Simulation summary

formula  space group  system  lab value  method  remark  result
hexagonal WC  -  +2.25% isotropic strain within the (10-10) plane  -  GGA-PBE  -  lowest zone-center optical phonon frequency (negative if imaginary) 499.8 cm⁻¹
ReCsO4  Pnma, orthorhombic  -  -  HSE  -  calculated direct gap E_g^dir 5.99 eV; calculated band gap with SOC 5.98 eV
Al2AgNi  R-3m, rhombohedral  -  -  WC  -  calculated band-gap energy 0.0 eV
L10 MnIr  P4/mmm  double counting: fixed, kelvin: 600  -  PBEsol+DMFT at 600 K with a fixed double counting, paramagnetic  -  PM-state E_gap (DMFT) 0.0 eV; largest long-time local moment (z component, paramagnetic DMFT) 2.9 μ_B; largest unscreened (instantaneous) local moment along one axis within DMFT 3.28 μ_B
CdSr2N2  I4/mmm, tetragonal  -  -  r²SCAN  -  calculated direct gap E_g^dir 0.95 eV
Rh2Ba  Fd-3m, cubic  -  -  r²SCAN  -  spectrally averaged (700–1350 nm) volume-normalised absorption of a small nanosphere in water 5.9 μm² per μm³; spectrally averaged (400–700 nm) volume-normalised absorption of a small nanosphere in water 18.8 μm² per μm³
Ba2OBr2  P-3m1, trigonal  -  -  optB86b-vdW  -  enthalpy of formation -2.3 eV/atom
LiB3O5  I-42d  -  LiB3O5 (Pna21): size of the birefringence = 0.04 (single crystal, at 1064 nm, n_b - n_a, approximate), refractive index = 1.6053 (single crystal, at 1079 nm, biaxial crystal)  r²SCAN, of the electrons alone, at long wavelengths  -  n_max − n_min 0.039; refractive index n 1.424
rock salt ScP  Fm-3m, cubic  at 8 GPa  -  PW91  -  average DOS within approximately ±0.2 eV of the Fermi level 0.128 states/eV per atom
Sn3H  -  2D form, F substitution at the outermost H sites  -  HSE  doubtful: the k-points may have missed a band edge, or a crossing of bands  calculated band-gap energy 0.2 eV
Rb2CuCoF6  Cmmm  -  -  r²SCAN+U  -  cell volume per atom 14 Å3/atom
Mg2Cd4S3Se3  P-3m1, trigonal  neutral selenium vacancy defect (site 2 of 2), supercell of 36 atoms  -  GGA-PBE  doubtful: the average over energy may be far from the value at the Fermi level itself, and can even change the other way  average DOS within approximately ±0.4 eV of the Fermi level 0.084 states/eV per atom
Zr2HfNaN4  Cmmm, orthorhombic  -  -  PBEsol, Reuss's bound at 300 K  -  PBEsol-calculated K_Reuss at room temperature 203.1 GPa
Ti3MgLi2O8  R-3m, rhombohedral  element: Li  -  r²SCAN+U  -  mean binding energy of lithium in the interstices 1.48 eV/atom; V_avg for Li intercalation 1.48 V; volumetric strain ΔV/V_0 due to filling with Li -0.3 %; inserted Li per f.u. 2; energy above the convex hull of competing phases when fully loaded with lithium 15 meV atom⁻¹
tetragonal TiPbO3  -  [001] axis strained uniaxially by -1.6%  -  PW91  -  energy relative to the unstrained structure 0.354 meV atom⁻¹; σ_uniaxial (tensile > 0) -0.419 GPa
SnNiLu  Pnma, orthorhombic  -  -  r²SCAN  -  mass density 10.16 g cm⁻³; E_compound − E_competing phases -59 meV atom⁻¹; cohesive energy 4.74 eV/atom; density of states at the Fermi energy 0.45 per eV per atom